{"formula": "Ca₂CoTeO₆", "sg": "P2₁/c", "xc": "r²SCAN+U", "net moment [μB per atom]": 0.0}
{"formula": "RbPo", "sg": "Pbam", "xc": "r²SCAN+rVV10", "mean Bader basin volume (Rb) [Å³]": 28.4, "mean Bader basin volume (Po) [Å³]": 53.1}
{"formula": "MgIrSn", "sg": "F4̄3m", "xc": "r2SCAN", "bulk modulus [GPa]": 115}
{"formula": "LiB₁₃C₂", "sg": "Imma", "xc": "r2SCAN", "electron mass (along b) [m_e]": 0.67, "electron mass (along a) [m_e]": 0.75, "electron mass (along c) [m_e]": 2.4}
{"formula": "Cs₄H₄S₂TeSe", "sg": "Cm", "xc": "PET-MAD-S 1.6 (machine-learned potential)", "energy of formation [eV per atom]": -0.8}
{"formula": "HfRu₄Zn₂Ge", "sg": "P4/mmm", "xc": "r2SCAN", "elastic constant (C11) [GPa]": 346, "elastic constant (C12) [GPa]": 119, "elastic constant (C13) [GPa]": 165, "elastic constant (C33) [GPa]": 319, "elastic constant (C44) [GPa]": 116, "elastic constant (C66) [GPa]": 79.4}
{"formula": "BaTa2Sb2O11", "sg": "Cm", "case": "on the lattice of SrTa2Sb2O11", "xc": "PBEsol", "remark": "doubtful", "hole mass (harmonic mean over directions) [m_e]": 4.785}
{"formula": "ordered AuBr₀.₅I₀.₅", "sg": "P4₂cm", "xc": "MS-B86bl", "hole mass (harmonic mean over directions) [m_e]": 0.591}
{"formula": "Au₇In₂SnSb₂", "sg": "C2/m", "xc": "r2SCAN", "states at Fermi level with spin-orbit coupling [per eV per atom]": 0.32}
{"formula": "Al₇P₂As₃Sb₂", "sg": "R3m", "xc": "r2SCAN", "lattice constant a [Å]": 4.071, "lattice constant c [Å]": 70.06, "density [g/cm³]": 3.562, "mean distance to the nearest neighbour [Å]": 2.453}
{"formula": "rhombohedral CuGaO₂(011̄2) with a cubic Ba₂MgWO₆(100) overlayer", "xc": "r²SCAN+rVV10", "work of separation [J/m²]": 1.60, "shortest distance across [Å]": 1.99, "interface dipole [eV]": -0.79}
{"formula": "InGaAl4Se6", "sg": "Cm", "case": "+2.25% shear strain between [010] and [001]", "xc": "SCAN+rVV10", "hole mass (harmonic mean over directions) [m_e]": 1.341}
{"formula": "IrAg₂Ni", "sg": "I4/mmm", "xc": "r2SCAN", "mean Fermi velocity [10⁵ m/s]": 2.332, "spin polarisation near the Fermi level [%]": -69.98, "largest spin moment on one atom [μB]": 0.796}
{"formula": "tetragonal Ba₂HfS₄(001) on top of monoclinic HfZrO₄(001) [ferroelectric hafnia (100)]", "xc": "r²SCAN+rVV10 with HSE06 band edges", "valence offset (film less substrate) [eV]": 2.09, "conduction offset (film less substrate) [eV]": -2.00}
{"formula": "Ga₂Al₂GeO₈", "sg": "C2/m", "case": "evaluated at temperature T = 300 K", "xc": "r2SCAN", "cubic forces at classical thermal displacements percent of harmonic": 13, "four phonon percent of heat carrying phonons scattering": 3, "tunnelling percent of conductivity": 1}
{"formula": "titanium(II) bromide (TiBr₂)", "sg": "P6₃mc", "xc": "r²SCAN+U+rVV10", "mean electron mass [electron masses]": 4.10}
{"formula": "Fe₅Ni", "sg": "P4/mmm", "case": "+3% [001] uniaxial strain", "xc": "PBEsol+DMFT", "remark": "not the ground state", "largest lasting moment of a d shell in the paramagnet [μB]": 1.971, "largest instantaneous moment of a d shell [μB]": 2.475}
{"formula": "Sc2PbTiO6", "sg": "R3", "case": "+3.6% biaxial strain in the (0001) plane", "xc": "r2SCAN", "lattice constant a [Å]": 5.633, "lattice constant c [Å]": 14.16, "density [g/cm³]": 5.647, "mean distance to the nearest neighbour [Å]": 2.071, "shortest distance from Ti to its first shell of neighbours [Å]": 1.964, "longest distance from Ti to its first shell of neighbours [Å]": 2.077}
{"formula": "lithium fluorosulfate (LiSO₃F)", "sg": "C2/m", "xc": "r²SCAN+rVV10", "remark": "without LO-TO splitting", "top optical phonon [cm⁻¹]": 1338}
{"formula": "In(NO₃)₃·5H₂O", "sg": "C2/c", "xc": "r²SCAN+rVV10", "mean Bader charge (In) [e]": 2.12, "mean Bader charge (N) [e]": 0.91, "mean Bader charge (H) [e]": 0.66, "mean Bader charge (O) [e]": -0.82}
{"formula": "Pt₃Cd₂Cu", "sg": "P3̄m1", "xc": "WC", "density of states within about 0.2 eV of the Fermi level [states/eV per atom]": 0.544}
{"formula": "substitutional Ga on Ge or Si sites at the Si/Si₀.₇₅Ge₀.₂₅(001) heterointerface", "case": "impurity sheet density 1.66×10¹⁴ cm⁻²", "xc": "r2SCAN", "remark": "the alloy is an ordered stand-in", "segregation energy (from the interior of Si0.75Ge0.25) [eV]": 0.00, "segregation energy (from the interior of Si) [eV]": -0.14, "partition energy (inside Si less inside Si0.75Ge0.25) [eV]": 0.14}
{"formula": "Mg₅Au₄Sn", "sg": "P4/mmm", "xc": "r2SCAN", "states at the Fermi level per eV per atom of its element (Au 5d)": 0.044, "states at the Fermi level per eV per atom of its element (Sn 5s)": 0.089, "states at the Fermi level per eV per atom of its element (Sn 5p)": 0.47}
{"formula": "CdGa₄P₄S", "sg": "R3m", "xc": "r²SCAN+SOC", "undoped carriers of each sign (900 K) [per cm³]": 9.1e+14}